First-principles data

Q: What does r²SCAN give for La2MnPt4Si3 (P-4m2)?
A: The heat of formation is -1.11 eV/atom.